Simulation summary

tetragonal GaMnGe (space group No. 129) was studied in WC, where its volume of the unit cell (Z = 2) equals 87.66 Å³ and its volume per atom equals 14.61 Å³.
cubic VCsN2 (space group No. 227) was studied in rev-vdW-DF2, where its volume of the conventional unit cell (Z = 8) equals 586.2 Å³.
Cs2Hg6S7 (space group P42nm) was studied in r²SCANh, where its conventional cell volume equals 837.9 Å³ and its number of formula units Z equals 2.
orthorhombic Ir2ScSi (space group No. 63) was studied in DFT (r2SCAN), where its cell volume (16 atoms) equals 244.3 Å³.
Within r²SCAN+D3(BJ), monoclinic SnPdS4 (space group No. 12) is found to have a unit cell volume of 246.3 Å³, a number of formula units Z of 2 and a volume per atom of 20.53 Å³.
Rb3KBr4 (space group Pm-3m) was studied in r²SCAN+rVV10, where its conventional cell volume (8 atoms) equals 311.8 Å³.
Within DFT (r2SCAN), cubic Ga4Re25 (space group No. 217) is found to have a volume of the unit cell of 870.6 Å³ and a number of formula units Z of 2.
Within optB88-vdW, orthorhombic AlY2N3 (space group No. 71) is found to have a volume of the unit cell of 155.2 Å³ and a number of formula units Z of 2.
Within r²SCAN+rVV10, monoclinic Al5Cu2 (space group No. 12) is found to have a unit-cell volume (14 atoms) of 202.3 Å³.
SrSiO3 (space group P-1) was studied in DFT (r2SCAN), where its cell volume (Z = 6) equals 425.1 Å³.
Within PET-OMat-S (machine-learned potential), orthorhombic NiLi2Co6Zr6 (space group No. 71) is found to have a unit-cell volume of 465.6 Å³ and a number of formula units Z of 2.
Within DFT (r2SCAN), RuAl6 (space group R-3) is found to have a conventional cell volume (hexagonal axes, 21 atoms) of 311.7 Å³ and a volume per atom of 14.84 Å³.
Within DFT (PBEsol), monoclinic ordered Ba0.25Ca0.25Sr0.5Au2 (space group No. 12) is found to have a volume of the conventional unit cell (24 atoms) of 586.5 Å³ and a volume per atom of 24.44 Å³.
cubic RhSbS (space group No. 198) was studied in hybrid DFT (HSE06), where its volume of the conventional unit cell equals 218.0 Å³ and its number of formula units Z equals 4.
Within DFT (r2SCAN), rhombohedral IrInSr3O6 (space group No. 167) is found to have a conventional cell volume (hexagonal axes) of 927.3 Å³ and a number of atoms in the cell of 66.
Within r²SCAN+rVV10+SOC, orthorhombic Cu2Te (space group No. 63) is found to have a unit cell volume of 233.6 Å³ and a number of formula units Z of 4.